Computed values

Q: What does Boltzmann equation in r²SCAN+U give for SrMnTeO6 (P312) (remark: without scattering by spins)?
A: The κ_L,max/κ_L,min at 300 K from the r²SCAN+U phonon BTE is 2.17, the minimum over directions of the lattice thermal conductivity κ_l at 300 K from Boltzmann transport using r2SCAN with a Hubbard U correction is 5.77 W/m·K and the κ_l,avg (300 K, phonon BTE, r2SCAN+U) is 10.28 W/m·K.

Task: estimate the Boltzmann equation in r²SCAN+U result for CuZnW2O8 (P1) (remark: without scattering by spins).
Answer: κ_L,max/κ_L,min at 300 K from the r²SCAN+U phonon BTE 2.37, minimum over directions of the lattice thermal conductivity κ_l at 300 K from Boltzmann transport using r2SCAN with a Hubbard U correction 2.57 W/m·K and r2SCAN+U direction-averaged lattice thermal conductivity κ_L at 300 K 4.19 W/m·K